With r2SCAN+U, we obtain for MnZrF₆ (space group R3̄) a m_h (∥ ab) of 16 m0.